DFT results

* orthorhombic Ti3FeNi2 (Cmmm): r2SCAN energy above the convex hull 45 meV per atom, cohesive energy 4.97 eV per atom, DOS(E_F) 0.96 per eV per atom, unrenormalized Sommerfeld coefficient γ_0 13.62 mJ/(mol K²), crystallographic density D_x 6.56 g/cm³